DFT results

Calculations on AgMg(CO3)2 (P-1) (at 300 K) with r²SCAN yield a cutoff frequency for 50% of the phonon heat transport of 79 cm^-1 and a cutoff frequency for 90% of the phonon heat transport of 211 cm^-1.

Calculations on orthorhombic TbAsSe (Pnma) (T/K = 600) with r²SCAN yield a cutoff frequency for 50% of the phonon heat transport of 75 cm^-1 and a cutoff frequency for 90% of the phonon heat transport of 139 cm^-1.

Calculations on triclinic CrNbF$_{6}$ (P-1) (T/K = 300) with r²SCAN+U yield a cutoff frequency for 50% of the phonon heat transport of 52 cm^-1 and a cutoff frequency for 90% of the phonon heat transport of 290 cm^-1.

With r²SCAN+rVV10, we obtain for BaSr2S3 (P-3m1) (at 600 K) a cutoff frequency for 50% of the phonon heat transport of 50 cm^-1 and a cutoff frequency for 90% of the phonon heat transport of 122 cm^-1.

Calculations on Rh2O3(III)-type In$_{2}$O$_{3}$ (T/K = 300) with r²SCAN yield a cutoff frequency for 50% of the phonon heat transport of 61 cm^-1 and a cutoff frequency for 90% of the phonon heat transport of 152 cm^-1.

Calculations on Ca2Sc2Si2O (I4/mmm) (at 300 K) with r²SCAN yield a cutoff frequency for 50% of the phonon heat transport of 77 cm^-1 and a cutoff frequency for 90% of the phonon heat transport of 214 cm^-1.

Calculations on γ-P3N5 (Imm2) (at 600 K) with r²SCAN yield a cutoff frequency for 50% of the phonon heat transport of 201 cm^-1 and a cutoff frequency for 90% of the phonon heat transport of 475 cm^-1.

With r²SCAN, we obtain for orthorhombic Ba$_{2}$Ta$_{2}$O$_{7}$ (Cmcm) (T/K = 300) a cutoff frequency for 50% of the phonon heat transport of 89 cm^-1 and a cutoff frequency for 90% of the phonon heat transport of 328 cm^-1.